Calculated properties

Task: estimate the HSE result for In3Al2N3P2 in Cm.
Answer: volume of the conventional unit cell (20 atoms) 332.0 Å³

Q: What does r²SCAN give for Be3HgS4 in P-43m?
A: The volume of the conventional unit cell (8 atoms) is 136.5 Å³.

Task: estimate the GGA-PBEsol result for Cu2Al3 in P-3m1.
Answer: volume of the conventional unit cell 72.14 Å³ and number of formula units Z 1

Task: estimate the r²SCAN result for NdMg12 in I4/mmm.
Answer: volume of the conventional unit cell 620.6 Å³ and number of atoms in the cell 26

Q: What does GGA-PBEsol give for SrMgNI in P63mc?
A: The volume of the conventional unit cell (8 atoms) is 170.9 Å³.

Q: What does r2SCAN+rVV10 give for Bi7Ge8TaTe20 in Cm?
A: The volume of the conventional unit cell is 2221 Å³ and the number of atoms in the cell is 72.

Q: What does HSE give for Mg2ZnHgTe4 in Pm?
A: The volume of the conventional unit cell is 262.8 Å³ and the number of atoms in the cell is 8.

Task: estimate the BEEF-vdW result for Mo2Ni in I4/mcm.
Answer: volume of the conventional unit cell 171.6 Å³ and number of formula units Z 4

Q: What does r²SCAN give for BeO in P42/mnm?
A: The volume of the conventional unit cell (Z = 4) is 57.12 Å³ and the volume per atom is 7.140 Å³.

Task: estimate the r²SCAN result for In3N in P63/m.
Answer: volume of the conventional unit cell (Z = 2) 182.0 Å³

Q: What does r²SCAN give for TaVGe in Fmmm?
A: The volume of the conventional unit cell is 373.7 Å³, the number of atoms in the cell is 24 and the volume per atom is 15.57 Å³.

Task: estimate the r²SCAN result for Ca13Ir2 in P-1.
Answer: volume of the conventional unit cell 575.1 Å³ and number of formula units Z 1

Task: estimate the SevenNet-0 (machine-learned potential) result for FeCoPd2 in Pmmm.
Answer: volume of the conventional unit cell 54.40 Å³ and number of atoms in the cell 4

Q: What does r²SCAN give for Ba6Sn3AlIn2 in Cm?
A: The volume of the conventional unit cell is 1105 Å³, the number of formula units Z is 2 and the volume per atom is 46.05 Å³.

Task: estimate the GGA-PBEsol result for V2ZrCrN4 in Pmmm (remark: doubtful).
Answer: volume of the conventional unit cell 75.20 Å³, number of formula units Z 1 and volume per atom 9.400 Å³

Q: What does r2SCAN+rVV10 give for RhPo6Cl3 in R-3c?
A: The volume of the conventional unit cell (hexagonal axes) is 1880 Å³ and the number of atoms in the cell is 60.